Calculations on the Ta-Mo-Pt compound Ta5Mo4Pt (P4/mmm) with r²SCAN yield a unscreened plasma energy of free electrons of 4.72 eV, a least unscreened plasma energy over polarisations of 4.14 eV, a lowest plasmon of 23.21 eV, a plasmonic quality −ε1/ε2 at 633 nm of 0.12, a sunlight absorbed by an opaque piece of 36 % and a daylight through a 10 nm film of 20 %.